{"compound": "Sc3CP", "space_group": "Cmcm", "system": "(110) facet, t_film = 13.3 Å", "method": "HSE03", "remark": "doubtful: it includes the strain energy of another functional's geometry", "surface energy [J m⁻²]": 1.73}
{"compound": "Ho2CdTe4", "space_group": "Fd-3m", "system": "(111) facet", "method": "r²SCAN", "surface energy [J m⁻²]": 0.50}